crystal	symmetry	functional	result
hexagonal delafossite CuO<sub>2</sub>Y	-	WC	volume of the unit cell 121.0 Å³; number of formula units Z 2; volume per atom 15.13 Å³
Rh<sub>2</sub>Si<sub>2</sub>Y	I4/mmm	r2SCAN	volume of the unit cell 162.5 Å³; number of atoms in the cell 10
CdInRh<sub>2</sub>	Fm-3m	r2SCAN	volume of the unit cell (Z = 4) 260.8 Å³; volume per atom 16.30 Å³
CoTe<sub>2</sub>Zn	P-3m1	RPBE	volume of the unit cell (4 atoms) 84.91 Å³
cobalt cyanamide (CoCN<sub>2</sub>)	P6<sub>3</sub>/mmc	PBEsol	volume of the unit cell (8 atoms) 68.43 Å³; volume per atom 8.554 Å³
Al<sub>3</sub>HfNiPt<sub>2</sub>Zr<sub>2</sub>	Amm2	r2SCAN	volume of the unit cell (Z = 2) 305.9 Å³
MoW	R3	MACE-MPA-0 (machine-learned potential)	volume of the unit cell (hexagonal axes, 24 atoms) 385.2 Å³
Ba<sub>2</sub>O<sub>6</sub>SnTi	Amm2	PBE	volume of the unit cell 288.9 Å³; number of formula units Z 2
AgF<sub>6</sub>HfK	P312	HSE06	volume of the unit cell (9 atoms) 173.1 Å³; volume per atom 19.23 Å³
AgRh<sub>2</sub>Sc	P4/mmm	HSE06	volume of the unit cell 62.61 Å³; number of atoms in the cell 4
CaGeO	P4/nmm	LDA	volume of the unit cell (6 atoms) 93.86 Å³
Co<sub>5</sub>Fe	Cmmm	EAM (force field)	volume of the unit cell (12 atoms) 134.6 Å³
bismuth arsenide (BiAs)	R3m	SevenNet-0 (machine-learned potential)	volume of the unit cell (hexagonal axes, 6 atoms) 175.1 Å³
zinc-blende ZnSe	-	MS2	volume of the unit cell (Z = 4) 180.7 Å³
S<sub>5</sub>SeSn<sub>3</sub>	P3m1	r2SCAN+D3(BJ)	volume of the unit cell 211.3 Å³; number of atoms in the cell 9; volume per atom 23.48 Å³
NPtTi<sub>3</sub>	Pmmm	PBEsol	volume of the unit cell 66.27 Å³; number of atoms in the cell 5